Ni3Zn (I4/mmm, tetragonal) was studied in the RPA on formation and cohesion (on r²SCAN's orbitals), where its cohesive energy by the RPA equals 3.64 eV per atom and its formation energy by the RPA equals -0.17 eV per atom.